| Formula | Space group | Functional | Calculated band gap including spin-orbit coupling [eV] |
|---|---|---|---|
| Hf2CoIr | Fm-3m | r²SCAN | 0.00 |
| Ni5AsTe2 | I4/mmm | r2SCAN+rVV10 | 0.00 |
| PuBr2 | P63mc | r2SCAN+rVV10 | 0.00 |
| La2Ni4GaSb3 | P-4m2 | HSE | 0.00 |
| Ca2LaPt | Cmcm | r²SCAN | 0.00 |
| Ca8Ag2Au | C2/m | r²SCAN | 0.00 |
| SrCeI4 | C2/c | r²SCAN | 0.00 |
| Na2UHfSe4 | P2/m | r²SCAN | 0.00 |